Computed values

compound & symmetry & system & functional & remark & defect formation energy with E$_{F}$ halfway between the VBM and CBM [eV] \\
\hline
ordered Mg$_{0.75}$Hg$_{0.25}$Se & P$\bar{4}$3m & H$_{i}$, in the growth that favours it most & r2SCAN+rVV10 with HSE06 band edges & - & 1.24 \\
ordered Ba$_{1.5}$Ca$_{0.5}$Si & Ibam & Li$_{Ca}$, in the growth that favours it most & r2SCAN with HSE06 band edges & - & 0.42 \\
Hf$_{2}$RhIrAs$_{2}$ & Pm & Se$_{As}$, site 1b at 0.12 0.5 0.88, in the growth that favours it most & r2SCAN with HSE06 band edges & - & 1.10 \\
SrNiF$_{6}$ & R$\bar{3}$m & Li$_{Sr}$, in the growth that favours it most & r2SCAN with HSE06 band edges & - & 2.29 \\
Ta$_{2}$Pt$_{3}$Se$_{8}$ & Pbam & W$_{Ta}$, in the growth that favours it most & r2SCAN with HSE06 band edges & further charges may be stable & 0.54 \\
GaSe$_{2}$ & P1 & Vac$_{Ga}$, site 1a at 0 0 0, in the growth that favours it most & r2SCAN+rVV10 with HSE06 band edges & further charges may be stable & 0.30 \\
vysotskite (PdS) & P42/m & interstitial H, in the growth that favours it most & r2SCAN with HSE06 band edges & - & 0.57 \\
CdZn3O4 & Pmn21 & Cd vacancy, in the growth that favours it most & r2SCAN with HSE06 band edges & - & 3.83 \\
AgMoO$_{2}$(PO$_{4}$) & P2$_{1}$/c & H$_{i}$, in the growth that favours it most & r2SCAN with HSE06 band edges & further charges may be stable & 0.12 \\
ordered Mg$_{0.75}$Zn$_{0.25}$O & P$\bar{4}$3m & O$_{i}$, in the growth that favours it most & r2SCAN with HSE06 band edges & further charges may be stable & 2.55 \\
Ag$_{3}$NSeO$_{3}$ & R3c & N$_{O}$, in equilibrium with the phases into which the crystal would decompose & r2SCAN with HSE06 band edges & - & 2.42 \\
C$_{18}$H$_{15}$CrNO$_{3}$ & P$\bar{1}$ & Vac$_{N}$, in equilibrium with the phases into which the crystal would decompose & r2SCAN+rVV10 with HSE06 band edges & - & 1.46 \\